Simulation summary

[LDA] rhombohedral AgSbTe2: unit-cell volume (hexagonal axes, 12 atoms) = 315.1 Å³
[GGA-PBE] Li3BIn [Pm-3m]: unit-cell volume = 81.24 Å³, number of formula units Z = 1